β-Ga2O3/β-AlIn0.25Ga0.75O3 on β-Ga2O3(010)
functional: a dielectric-dependent hybrid + spin-orbit coupling
remark: this method failed a lab check: barrier for holes
hole barrier from the first layer into the second: 0.0690 eV

β-Al0.5In0.5GaO3/β-In0.25Ga1.75O3 on β-Ga2O3(010)
functional: a dielectric-dependent hybrid + spin-orbit coupling
remark: this method failed a lab check: barrier for holes
hole barrier from the first layer into the second: 0.257 eV

KSb0.25Nb0.75O3/BaGe0.5Sn0.5O3 (substrate: GdScO3(001))
functional: a dielectric-dependent hybrid + spin-orbit coupling
hole barrier from the first layer into the second: 0.035 eV
computed first layer's gap: 3.253 eV
computed second layer's gap: 2.353 eV

NaNbO3/CaHfO3 (substrate: SrTiO3(001))
functional: a dielectric-dependent hybrid + spin-orbit coupling
hole barrier from the first layer into the second: 0.204 eV
computed first layer's gap: 3.481 eV
computed second layer's gap: 6.712 eV